First-principles data

## RbRuF6 (R-3m)
HSE results
remark: other calculations of this phase find no net moment
total magnetic moment per formula unit: 3.00 μB

## SrC2 (P3121)
r²SCAN results
magnetic moment: 0.00 μB/formula unit

## Rb2CrMnF10 (Pmc21)
PBE+U results
magnetic moment per formula unit: 0.00 μB

## BaPb2F6 (Pnma)
HSEsol results
total spin moment: 0.00 μB/formula unit

## MnZrGeN3 (P63mc)
r²SCAN results
magnetic moment per formula unit: 0.00 μB

## LaMnRhO4 (P3)
r2SCAN+U results
remark: the magnetic order is undecided
net moment per formula unit: 0.6 μB

## SrGe2As2 (P42mc)
r²SCAN results
total magnetic moment: 0.00 μB per formula unit

## MnPdNi6 (P4/mmm)
GGA-PBE results
remark: another spin order may be lower
total spin moment: 7.24 μB/formula unit

## VHf2NbO8 (I-4)
GGA-PBEsol results
remark: another spin order may be lower
total spin moment: 2.00 μB per formula unit

## LaCeBr6 (P-6)
GGA-PBE results
net magnetisation: 1.00 μB per formula unit

## AsTeBr (P3m1)
r2SCAN+rVV10 results
net moment per formula unit: 0.00 μB

## MnZn2Ga2P4 (R3m)
r2SCAN+rVV10 results
magnetic moment: 0.00 μB per formula unit

## Ca11Cd(O2)6F12 (P1)
r²SCAN results
total spin moment: 0.00 μB/formula unit

## Cs4AgAu3 (P4/mmm)
r²SCAN results
magnetic moment: 0.00 μB/formula unit

## Zr4O2N3 (P63/mmc)
r²SCAN results
net moment: 0.00 μB/formula unit

## TiNbO4 (I-4m2)
RPBE results
magnetic moment: 0.66 μB/formula unit